DFT results

Compound; Symmetry; Theory; Result
Li1 Mn2 O8 P2; P1; r2SCAN+U; volume of the unit cell (13 atoms) 139.5 Å³
Co2 Mg1 Ni2 Y1; Imm2; r²SCAN; "unit cell volume (12 atoms) 171.8 Å³; volume per atom 14.32 Å³"
Hg6 Mg1 V1; P6̄m2; PBE; "cell volume 175.6 Å³; number of formula units Z 1"
Cd1 Hf1 N2; P3m1; LDA; unit cell volume (Z = 1) 52.22 Å³